Computed values

With r²SCAN with HSE06 band edges, we obtain for a native Ga interstitial in AlGa₇P₈ (space group F4̄3m, cubic) (at the defect's most favorable μ limit) (remark: further charges may be stable) a defect formation energy of the +2 charge state for E_F at the valence band edge of 1.66 eV, a defect formation energy of the +1 charge state for E_F at the valence band edge of 2.28 eV and a defect formation energy of the 0 charge state for E_F at the valence band edge of 4.51 eV.

With r²SCAN with HSE06 band edges, we obtain for Ti at the Al position in Al₄Ba₃O₉ (space group P1̄, triclinic) (most favourable growth environment for this defect, position 2i, (x, y, z) = (0.26, 0.72, 0.43)) (remark: further charges may be stable) a defect formation energy of the +1 charge state for E_F at the valence band edge of -3.31 eV and a defect formation energy of the -1 charge state for E_F at the valence band edge of 6.59 eV.

With r²SCAN with HSE06 band edges, we obtain for Pm on Hg's site in Cu2HgGeSe2S2 (space group C2) (in the growth that favours it most) a defect formation energy of the +1 charge state for E_F at the valence band edge of 0.83 eV and a defect formation energy of the 0 charge state for E_F at the valence band edge of 1.58 eV.

Calculations on a Mg antisite on the Si site in MgAg₂SiS₄ (space group I4̄, tetragonal) (at the defect's most favorable μ limit) with r²SCAN with HSE06 band edges yield a defect formation energy of the +2 charge state for E_F at the valence band edge of 3.04 eV, a defect formation energy of the +1 charge state for E_F at the valence band edge of 2.64 eV, a defect formation energy of the 0 charge state for E_F at the valence band edge of 2.30 eV, a defect formation energy of the -1 charge state for E_F at the valence band edge of 3.19 eV and a defect formation energy of the -2 charge state for E_F at the valence band edge of 4.59 eV.